Q: What does PET-OMat-S (machine-learned potential) give for TaNi in #123?
A: The elastic tensor component C11 is 299.3 GPa, the elastic tensor component C12 is 128.6 GPa, the elastic tensor component C13 is 131.7 GPa, the elastic tensor component C33 is 288.2 GPa and the elastic tensor component C44 is 102.2 GPa.

Q: What does PBEsol give for Al2CF2 in P-3m1 (remark: doubtful: the cell is unstable against strain in DFT)?
A: The elastic tensor component C11 is 153.2 GPa, the elastic tensor component C12 is 206.2 GPa, the elastic tensor component C13 is 2.75 GPa, the elastic tensor component C33 is 4.95 GPa and the elastic tensor component C44 is 3.16 GPa.

Q: What does MACE-MPA-0 (machine-learned potential) give for Mo₂Ru₃Co₂ in #156?
A: The elastic tensor component C11 is 397.1 GPa, the elastic tensor component C12 is 227.5 GPa, the elastic tensor component C13 is 164.0 GPa, the elastic tensor component C33 is 405.8 GPa and the elastic tensor component C44 is -3.01 GPa.

Task: estimate the PET-MAD-S 1.6 (machine-learned potential) result for Al₉In₃N₂ in #164 (remark: doubtful: the cell is unstable against strain in DFT).
Answer: elastic tensor component C11 68.60 GPa, elastic tensor component C12 96.91 GPa, elastic tensor component C13 65.30 GPa, elastic tensor component C33 102.4 GPa and elastic tensor component C44 25.51 GPa